First-principles data

Formula; Symmetry; Functional; Result
cubic InNZr3; No. 221; DFT (r2SCAN); unit cell volume (5 atoms) 91.67 Å³
orthorhombic ordered TaSi1.5Ge0.5; No. 38; hybrid DFT (HSE06); "unit cell volume (12 atoms) 178.4 Å³; volume per atom 14.86 Å³"
hexagonal Ga2Ir3Y; No. 183; DFT (r2SCAN); "unit cell volume 102.9 Å³; number of atoms in the cell 6"
monoclinic Cd4MgSe5TeZn; No. 8; PET-OMat-S (machine-learned potential); "unit cell volume 705.9 Å³; number of atoms in the cell 24"